| formula | symmetry | theory | remark | result |
|---|---|---|---|---|
| LiMnCrF6 | P42nm, No. 102 | PBE+U | other calculations of this phase find no net moment | magnetic moment 8.00 μB per formula unit |
| Rh3ZnAl2 | P4/mmm, No. 123 | r²SCAN | - | total magnetic moment 0.00 μB/formula unit |